First-principles data

monoclinic Sn2GeS4 (space group P21/m) | r2SCAN+rVV10 | field gradient Vzz (Ge) -2.15 ×10²¹ V/m² | field gradient's asymmetry (Ge) 0.38 | quadrupole coupling size (Ge) 10.2 MHz | highest NQR line (Ge) 1.68 MHz
orthorhombic CoSeI (space group Pmmn) | r2SCAN+rVV10 | field gradient Vzz (I) -38.5 ×10²¹ V/m² | field gradient's asymmetry (I) 0.06 | quadrupole coupling size (I) 640 MHz | highest NQR line (I) 192 MHz
orthorhombic CaNiAl4 (space group Cmcm) | r2SCAN meta-GGA | field gradient Vzz (Ca) 2.08 ×10²¹ V/m² | field gradient's asymmetry (Ca) 0.16 | quadrupole coupling size (Ca) 2.05 MHz | highest NQR line (Ca) 0.438 MHz | field gradient Vzz (Ni) 1.54 ×10²¹ V/m² | field gradient's asymmetry (Ni) 0.89
SiNF (space group Pmn21) | r2SCAN+rVV10 | field gradient Vzz (Si) 1.79 ×10²¹ V/m² | field gradient's asymmetry (Si) 0.45 | field gradient Vzz (N) -5.55 ×10²¹ V/m² | field gradient's asymmetry (N) 0.02 | quadrupole coupling size (N) 2.74 MHz | highest NQR line (N) 2.07 MHz
tetragonal SrNiIn6 (space group P4/mmm) | r2SCAN meta-GGA | field gradient Vzz (Sr) 3.54 ×10²¹ V/m² | field gradient's asymmetry (Sr) 0.00 | quadrupole coupling size (Sr) 26.1 MHz | highest NQR line (Sr) 4.35 MHz | field gradient Vzz (Ni) -1.12 ×10²¹ V/m² | field gradient's asymmetry (Ni) 0.00
hexagonal BaGeTeO6 (space group P-6c2) | r2SCAN meta-GGA | field gradient Vzz (Ba) -16.0 ×10²¹ V/m² | field gradient's asymmetry (Ba) 0.00 | quadrupole coupling size (Ba) 91.3 MHz | highest NQR line (Ba) 45.7 MHz | field gradient Vzz (Ge) 0.84 ×10²¹ V/m² | field gradient's asymmetry (Ge) 0.00
Zr2TaB6 (space group P6/mmm) | r2SCAN meta-GGA | field gradient Vzz (Zr) 3.56 ×10²¹ V/m² | field gradient's asymmetry (Zr) 0.00 | quadrupole coupling size (Zr) 15.1 MHz | highest NQR line (Zr) 4.54 MHz | field gradient Vzz (Ta) 13.6 ×10²¹ V/m² | field gradient's asymmetry (Ta) 0.00
orthorhombic LiCrUSe4 (space group Imma) | r2SCAN meta-GGA | field gradient Vzz (Li) -0.04 ×10²¹ V/m² | field gradient's asymmetry (Li) 0.09 | quadrupole coupling size (Li) 0.039 MHz | highest NQR line (Li) 0.020 MHz | field gradient Vzz (Cr) -1.37 ×10²¹ V/m² | field gradient's asymmetry (Cr) 0.23
orthorhombic BaZrSe3 (space group C2221) | r2SCAN+rVV10 | field gradient Vzz (Ba) 5.02 ×10²¹ V/m² | field gradient's asymmetry (Ba) 0.02 | quadrupole coupling size (Ba) 28.6 MHz | highest NQR line (Ba) 14.3 MHz | field gradient Vzz (Zr) -5.90 ×10²¹ V/m² | field gradient's asymmetry (Zr) 0.15
NiSn(PO4)2 (space group P21/m) | r2SCAN+U | field gradient Vzz (Ni) -8.23 ×10²¹ V/m² | field gradient's asymmetry (Ni) 0.06 | quadrupole coupling size (Ni) 32.2 MHz | highest NQR line (Ni) 16.1 MHz | field gradient Vzz (Sn) 7.16 ×10²¹ V/m² | field gradient's asymmetry (Sn) 1
monoclinic Na3Tl2InI6 (space group C2/m) | r2SCAN+rVV10 | field gradient Vzz (Tl) -3.13 ×10²¹ V/m² | field gradient's asymmetry (Tl) 0.01 | field gradient Vzz (In) -1.15 ×10²¹ V/m² | field gradient's asymmetry (In) 0.00 | quadrupole coupling size (In) 21.4 MHz | highest NQR line (In) 3.57 MHz
orthorhombic IrPdSi (space group Pnma) | r2SCAN meta-GGA | field gradient Vzz (Pd) 2.07 ×10²¹ V/m² | field gradient's asymmetry (Pd) 0.67 | quadrupole coupling size (Pd) 33.1 MHz | highest NQR line (Pd) 9.23 MHz | field gradient Vzz (Si) -2.84 ×10²¹ V/m² | field gradient's asymmetry (Si) 0.40
Ag2AlSbTe4 (space group I-4) | r2SCAN+rVV10 | field gradient Vzz (Al) 0.37 ×10²¹ V/m² | field gradient's asymmetry (Al) 0.00 | quadrupole coupling size (Al) 1.30 MHz | highest NQR line (Al) 0.390 MHz | field gradient Vzz (Sb) -1.51 ×10²¹ V/m² | field gradient's asymmetry (Sb) 0.00
trigonal KSrCrBr6 (space group P-31c) | r2SCAN+U+rVV10 | field gradient Vzz (Br) 25.1 ×10²¹ V/m² | field gradient's asymmetry (Br) 0.37 | quadrupole coupling size (Br) 188 MHz | highest NQR line (Br) 95.9 MHz
trigonal RbYPuCl6 (space group P-31c) | r2SCAN+U | field gradient Vzz (Rb) -0.29 ×10²¹ V/m² | field gradient's asymmetry (Rb) 0.00 | quadrupole coupling size (Rb) 0.943 MHz | highest NQR line (Rb) 0.471 MHz | field gradient Vzz (Y) -0.144 ×10²¹ V/m² | field gradient's asymmetry (Y) 0.00
rhombohedral CaSn2I6 (space group R-3m) | r2SCAN+rVV10 | field gradient Vzz (Ca) 0.20 ×10²¹ V/m² | field gradient's asymmetry (Ca) 0.00 | quadrupole coupling size (Ca) 0.199 MHz | highest NQR line (Ca) 0.043 MHz | field gradient Vzz (Sn) 0.70 ×10²¹ V/m² | field gradient's asymmetry (Sn) 0.00